cubic TaFeRuAl in F-43m, No. 216
functional: r2SCAN+rVV10
volume of the conventional unit cell (Z = 4): 217.0 Å³

Ge2SiN4 in Fd-3m
functional: r²SCAN
volume of the unit cell: 523.9 Å³
number of formula units Z: 8

orthorhombic Mo2C (dimolybdenum carbide) in Pbcn, No. 60
functional: LDA
volume of the unit cell (Z = 4): 144.5 Å³
volume per atom: 12.05 Å³

orthorhombic Mg3Pt2Ag in Cmmm, No. 65
functional: r²SCAN
unit-cell volume: 195.2 Å³
number of atoms in the cell: 12
volume per atom: 16.27 Å³

rhombohedral Sc4PdCu2Ga in R-3m, No. 166
functional: PBEsol
unit cell volume (hexagonal axes, Z = 3): 413.0 Å³

orthorhombic BeTiN2 in Pna21, No. 33
functional: PBE
conventional cell volume: 156.3 Å³
number of formula units Z: 4

orthorhombic BrCl (bromine chloride) in Cmcm, No. 63
functional: rev-vdW-DF2
unit cell volume (8 atoms): 228.6 Å³

monoclinic Pd3PtIn4 in Pm, No. 6
functional: PBEsol
cell volume V: 142.7 Å³
number of atoms in the cell: 8
volume per atom: 17.83 Å³

trigonal EuMg2Sb2 in P-3m1, No. 164
functional: revPBE+D3
cell volume V: 138.6 Å³
number of atoms in the cell: 5
volume per atom: 27.71 Å³

La6RuBi2 in P-62m
functional: r2SCAN+rVV10
conventional cell volume: 286.5 Å³
number of formula units Z: 1

Ti2Ta in P3m1
functional: PET-MAD-S 1.6 (machine-learned potential)
cell volume V (Z = 4): 208.7 Å³

orthorhombic Ti3AsNH in Cmcm, No. 63
functional: r²SCAN
volume of the unit cell (24 atoms): 273.1 Å³

trigonal Co2TeO6 in P-31m, No. 162
functional: r2SCAN+U
cell volume V (9 atoms): 83.61 Å³
volume per atom: 9.290 Å³

CeRuSi in P4/nmm
functional: r²SCAN
cell volume: 122.4 Å³
number of atoms in the cell: 6

trigonal KLiCdS2 in P3m1, No. 156
functional: MS1
conventional cell volume (5 atoms): 118.4 Å³
volume per atom: 23.67 Å³

trigonal Ge2C3Si3 in P3m1, No. 156
functional: SevenNet-0 (machine-learned potential)
unit cell volume: 118.7 Å³
number of atoms in the cell: 8

triclinic CsSrI3 (cesium strontium iodide) in P1, No. 1
functional: PET-OMat-S (machine-learned potential)
unit-cell volume: 276.1 Å³
number of formula units Z: 1

monoclinic CuAu4Sn in C2/m, No. 12
functional: PBEsol
unit cell volume: 205.9 Å³
number of atoms in the cell: 12
volume per atom: 17.16 Å³

Ag3H2F in I4/mmm
functional: vdW-DF
unit cell volume: 172.7 Å³
number of atoms in the cell: 12

monoclinic BaZnGa in C2/m, No. 12
functional: PET-OMat-S (machine-learned potential)
volume of the unit cell (Z = 4): 322.5 Å³

orthorhombic TaW2MoC4 in Amm2, No. 38
functional: r²SCAN
cell volume V: 171.1 Å³
number of formula units Z: 2

LiNiBr4 in I-4
functional: r2SCAN0
remark: not the ground state
volume of the conventional unit cell (Z = 2): 371.6 Å³
volume per atom: 30.97 Å³

trigonal Al5GaP6 in P31m, No. 157
functional: PET-MAD-S 1.6 (machine-learned potential)
cell volume (Z = 1): 246.5 Å³

1T-titanium ditelluride
functional: LDA
unit-cell volume (Z = 1): 73.74 Å³
volume per atom: 24.58 Å³

Cd2MgSTe2 in Imm2
functional: r²SCAN
volume of the unit cell: 370.1 Å³
number of formula units Z: 2

trigonal Ga3Se2S in P3m1, No. 156
functional: HSE06+D3(BJ)
conventional cell volume (12 atoms): 270.3 Å³

rhombohedral CdNi2TeO6 in R3, No. 146
functional: r2SCAN+U
unit cell volume (hexagonal axes, 30 atoms): 339.3 Å³

hexagonal Fe2P (diiron phosphide) in P-62m, No. 189
functional: PBE
volume of the unit cell: 100.0 Å³
number of atoms in the cell: 9
volume per atom: 11.11 Å³

orthorhombic Ag2SnTeS2 in Imm2, No. 44
functional: r2SCAN+rVV10
unit-cell volume (Z = 2): 320.9 Å³
volume per atom: 26.74 Å³

tetragonal MgPd2Cu in P4/mmm, No. 123
functional: LDA
conventional cell volume: 54.69 Å³
number of atoms in the cell: 4
volume per atom: 13.67 Å³

tetragonal Ta2AgAl5 in P4/mmm, No. 123
functional: r²SCAN
cell volume V (Z = 1): 130.0 Å³
volume per atom: 16.25 Å³

Hg4SiSe6 in Cc
functional: r2SCAN+rVV10
volume of the conventional unit cell: 1157 Å³
number of atoms in the cell: 44